orthorhombic K2Au3 [Immm, orthorhombic] by r2SCAN meta-GGA → ΔE_f -0.37 eV atom⁻¹
tetragonal CaBe2PAs [I4mm, tetragonal] by SevenNet-0 (machine-learned potential) → ΔE_f -0.68 eV atom⁻¹
rhombohedral CdY2PbO6 [R3, rhombohedral] by DFT-LDA → ΔE_f -2.52 eV atom⁻¹
monoclinic Y5SbS5 [C2/m, monoclinic] by r2SCAN+rVV10 → ΔE_f -2.14 eV atom⁻¹